Simulation summary

La2NbIr4Si3 (P-4m2) by r2SCAN meta-GGA -> E_above_hull 20 meV atom⁻¹, cohesive energy per atom 6.70 eV/atom, Fermi-level density of states 0.67 per eV per atom, bare electronic specific heat coefficient γ 15.8 mJ/(mol K²), density ρ 11.13 g cm⁻³, ΔH_f (incl. SOC) -1.016 eV/atom
AmOBr (P4/nmm) by r2SCAN+rVV10 -> E_above_hull 0.0 meV atom⁻¹, cohesive energy per atom 5.12 eV/atom, Fermi-level density of states 0.33 per eV per atom, bare electronic specific heat coefficient γ 2.37 mJ/(mol K²), density ρ 9.12 g cm⁻³, ΔH_f (incl. SOC) -2.857 eV/atom [measured: formation enthalpy = -887 kJ/mol (298 K)]
ZrCoGa2 (I4mm) by r2SCAN meta-GGA -> E_above_hull 0.0 meV atom⁻¹, cohesive energy per atom 4.54 eV/atom, Fermi-level density of states 0.47 per eV per atom, bare electronic specific heat coefficient γ 4.40 mJ/(mol K²), density ρ 7.94 g cm⁻³
Ca2CuAs2 (C2/m) by r2SCAN meta-GGA -> E_above_hull 87 meV atom⁻¹, cohesive energy per atom 3.76 eV/atom, Fermi-level density of states 0.07 per eV per atom, bare electronic specific heat coefficient γ 0.80 mJ/(mol K²), density ρ 4.41 g cm⁻³